Computed values

Q: What does r²SCAN give for BaSnV2O8 [P-3m1, trigonal]?
A: The lowest zone-centre optic mode frequency (negative when imaginary) is -53.35 1/cm.

Task: estimate the HISS result for MgCd3S4 [R3m] (-4.5% biaxial strain in the (10-10) plane).
Answer: lowest zone-centre optic mode frequency (negative when imaginary) 31.47 1/cm

Task: estimate the PBEsol+D3 result for KMg4Sb3 [R-3m].
Answer: lowest zone-centre optic mode frequency (negative when imaginary) 54.66 1/cm

Q: What does r²SCAN give for Sn7Se5Te2 [R-3m, rhombohedral] (at the lattice parameters of Pb7Se5Te2)?
A: The lowest zone-centre optic mode frequency (negative when imaginary) is -83.02 1/cm.